Compound, Symmetry, Case, Method, TC^MFA (HSE06 total-energy mapping) [K], "θCW (HSE06, fit to magnetic configurations) [K]", Magnon bandwidth from HSE06 energy mapping [meV], Magnon stiffness by total-energy mapping with HSE06 [meV Å²]
FeMnO₃, #2, transition: Curie, HSE06 fit to orders, 582, -612, 79, 1100